Calculated properties

Calculations on tetragonal Bi₂YbO₄Br (P4/mmm) with r2SCAN shifted to the HSE06 gap yield a n(0) of 2.19, an electronic dielectric constant of 4.77, a refractive index at a wavelength of 589 nm of 2.25, a Δn (long-wavelength limit) of 0.081, an optical anisotropy Δn (589 nm) of 0.088 and a direct absorption edge (α = 1 μm⁻¹) of 3.43 eV.